Calculated properties

[r²SCAN] V₂Ru₃In [P-3m1, #164]: volume of the unit cell (Z = 1) = 86.40 Å³
[r²SCAN] PbTa₅C₃Ge₃ [P3m1, #156]: cell volume = 218.9 Å³, number of formula units Z = 1